First-principles data

With r2SCAN meta-GGA, we obtain for B2 NiGa [Pm$\bar{3}$m] a cell volume V of 23.86 Å³ and a number of atoms in the cell of 2.

Calculations on Ba$_{3}$ScMn$_{2}$O$_{9}$ [P$\bar{3}$m1] with DFT (PBEsol) (remark: not the ground state; doubtful) yield a cell volume V of 184.9 Å³ and a number of atoms in the cell of 15.